Simulation summary

compound & symmetry & experiment & functional & result \\
\hline
hexagonal BaAuGe (barium gold germanide) & P63/mmc & - & r2SCAN & E_hull 35 meV per atom; atomization energy per atom 3.84 eV per atom; density of states at the Fermi level 0.77 per eV per atom; unrenormalised electronic heat capacity coefficient 5.46 mJ/(mol K²); calculated density 7.98 g/cc; E_form (SOC) -0.735 eV per atom \\
monoclinic Au-In-Sn compound Au8In3Sn & Cm & - & r2SCAN & E_hull 42 meV per atom; atomization energy per atom 3.28 eV per atom; density of states at the Fermi level 0.34 per eV per atom; unrenormalised electronic heat capacity coefficient 9.6 mJ/(mol K²); calculated density 13.07 g/cc; E_form (SOC) -0.126 eV per atom \\
PdPtGa2 & P21 & - & r2SCAN & E_hull 2 meV per atom; atomization energy per atom 4.55 eV per atom; density of states at the Fermi level 0.22 per eV per atom; unrenormalised electronic heat capacity coefficient 2.04 mJ/(mol K²); calculated density 12.36 g/cc; E_form (SOC) -0.665 eV per atom \\
orthorhombic Ba-Mg-In compound BaMgIn & Imm2 & - & r2SCAN & E_hull 33 meV per atom; atomization energy per atom 2.45 eV per atom; density of states at the Fermi level 0.54 per eV per atom; unrenormalised electronic heat capacity coefficient 3.81 mJ/(mol K²); calculated density 4.52 g/cc \\
monoclinic Mg-Pd-Al compound Mg2Pd2Al & C2/c & - & r2SCAN & E_hull 95 meV per atom; atomization energy per atom 3.67 eV per atom; density of states at the Fermi level 0.28 per eV per atom; unrenormalised electronic heat capacity coefficient 3.30 mJ/(mol K²); calculated density 5.50 g/cc \\
Sc2Fe5GeB2 & P4/mbm & - & r2SCAN & E_hull 227 meV per atom; atomization energy per atom 4.99 eV per atom; density of states at the Fermi level 0.47 per eV per atom; unrenormalised electronic heat capacity coefficient 11.1 mJ/(mol K²); calculated density 6.52 g/cc \\
monoclinic Y4RhSeS2 & P2/m & - & r2SCAN & E_hull 52 meV per atom; atomization energy per atom 5.61 eV per atom; density of states at the Fermi level 0.61 per eV per atom; unrenormalised electronic heat capacity coefficient 11.52 mJ/(mol K²); calculated density 5.50 g/cc \\
rhombohedral Li-Pb-Sn compound Li8PbSn2 & R-3m & - & r2SCAN & E_hull 0.0 meV per atom; atomization energy per atom 2.42 eV per atom; density of states at the Fermi level 0.18 per eV per atom; unrenormalised electronic heat capacity coefficient 4.7 mJ/(mol K²); calculated density 4.14 g/cc; E_form (SOC) -0.432 eV per atom \\
orthorhombic Mg-Pd-Al compound MgPd8Al2 & Immm & - & r2SCAN & E_hull 38 meV per atom; atomization energy per atom 4.39 eV per atom; density of states at the Fermi level 0.30 per eV per atom; unrenormalised electronic heat capacity coefficient 7.8 mJ/(mol K²); calculated density 9.31 g/cc \\
La6Pd2Al & Immm & - & r2SCAN & E_hull 32 meV per atom; atomization energy per atom 4.40 eV per atom; density of states at the Fermi level 0.89 per eV per atom; unrenormalised electronic heat capacity coefficient 18.90 mJ/(mol K²); calculated density 6.45 g/cc \\
monoclinic Na2LiAs2 (sodium lithium arsenide) & C2/m & - & r2SCAN & E_hull 39 meV per atom; atomization energy per atom 2.46 eV per atom; density of states at the Fermi level 0.33 per eV per atom; unrenormalised electronic heat capacity coefficient 3.85 mJ/(mol K²); calculated density 3.13 g/cc \\
rhombohedral K2TlNi3F12 (potassium thallium nickel fluoride) & R-3m & - & r2SCAN+U & E_hull 52 meV per atom; density of states at the Fermi level 0.03 per eV per atom; unrenormalised electronic heat capacity coefficient 1.1 mJ/(mol K²); calculated density 4.24 g/cc; E_form (SOC) -2.320 eV per atom \\
cubic Y-Ti-Ir compound YTiIr2 & Fm-3m & - & r2SCAN & E_hull 290 meV per atom; atomization energy per atom 6.45 eV per atom; density of states at the Fermi level 0.81 per eV per atom; unrenormalised electronic heat capacity coefficient 7.60 mJ/(mol K²); calculated density 12.44 g/cc; E_form (SOC) -0.666 eV per atom \\
monoclinic AgCr2S4 (silver chromium sulfide) & C2/m & - & r2SCAN & E_hull 47 meV per atom; atomization energy per atom 3.85 eV per atom; density of states at the Fermi level 0.40 per eV per atom; unrenormalised electronic heat capacity coefficient 6.51 mJ/(mol K²); calculated density 4.39 g/cc \\
orthorhombic Cu8As2P & Immm & - & r2SCAN & E_hull 97 meV per atom; atomization energy per atom 3.60 eV per atom; density of states at the Fermi level 0.23 per eV per atom; unrenormalised electronic heat capacity coefficient 5.9 mJ/(mol K²); calculated density 7.86 g/cc \\
orthorhombic Mn-Pd-Pt compound MnPd6Pt5 & Cmmm & - & r2SCAN & E_hull 26 meV per atom; atomization energy per atom 4.85 eV per atom; density of states at the Fermi level 1.32 per eV per atom; unrenormalised electronic heat capacity coefficient 37.3 mJ/(mol K²); calculated density 15.39 g/cc; E_form (SOC) -0.169 eV per atom \\
tetragonal Fe-Ni-Ir-Zn compound FeNiIrZn & I-4m2 & - & r2SCAN & E_hull 10 meV per atom; atomization energy per atom 4.70 eV per atom; density of states at the Fermi level 0.36 per eV per atom; unrenormalised electronic heat capacity coefficient 3.40 mJ/(mol K²); calculated density 12.22 g/cc; E_form (SOC) -0.209 eV per atom \\
Ta & P63/mmc & Ta (Im-3m): cohesive energy = 782 kJ/mol (atomisation enthalpy), Sommerfeld coefficient = 5.94 mJ/(mol K²) (low-temperature calorimetry), density = 16.6 g/cm³ (bulk) & r2SCAN & E_hull 96 meV per atom; atomization energy per atom 7.87 eV per atom; density of states at the Fermi level 0.45 per eV per atom; unrenormalised electronic heat capacity coefficient 1.05 mJ/(mol K²); calculated density 16.19 g/cc; E_form (SOC) 0.085 eV per atom \\
orthorhombic Mg-Rh-Al compound MgRh2Al10 & Cmcm & - & r2SCAN & E_hull 17 meV per atom; atomization energy per atom 4.15 eV per atom; density of states at the Fermi level 0.21 per eV per atom; unrenormalised electronic heat capacity coefficient 6.2 mJ/(mol K²); calculated density 4.03 g/cc \\
tetragonal La-Pd-Cu-Al compound LaPdCuAl2 & P4/nmm & - & r2SCAN & E_hull 38 meV per atom; atomization energy per atom 4.47 eV per atom; density of states at the Fermi level 0.67 per eV per atom; unrenormalised electronic heat capacity coefficient 7.85 mJ/(mol K²); calculated density 6.30 g/cc \\
tetragonal Sc-Mn-Pd compound ScMn4Pd15 & P4/mmm & - & r2SCAN & E_hull 5 meV per atom; atomization energy per atom 4.38 eV per atom; density of states at the Fermi level 0.74 per eV per atom; unrenormalised electronic heat capacity coefficient 34.8 mJ/(mol K²); calculated density 10.28 g/cc \\
cubic Mn-Co compound Mn9Co7 & Pm-3m & - & r2SCAN & E_hull 56 meV per atom; atomization energy per atom 4.03 eV per atom; density of states at the Fermi level 0.62 per eV per atom; unrenormalised electronic heat capacity coefficient 23.4 mJ/(mol K²); calculated density 7.96 g/cc \\
MgRh3Ga2 & P-3m1 & - & r2SCAN & E_hull 0.0 meV per atom; atomization energy per atom 4.73 eV per atom; density of states at the Fermi level 0.21 per eV per atom; unrenormalised electronic heat capacity coefficient 2.88 mJ/(mol K²); calculated density 9.52 g/cc \\
orthorhombic AgGe2SiAs4 & Fmm2 & - & r2SCAN & E_hull 111 meV per atom; atomization energy per atom 3.31 eV per atom; density of states at the Fermi level 0.19 per eV per atom; unrenormalised electronic heat capacity coefficient 3.60 mJ/(mol K²); calculated density 5.17 g/cc \\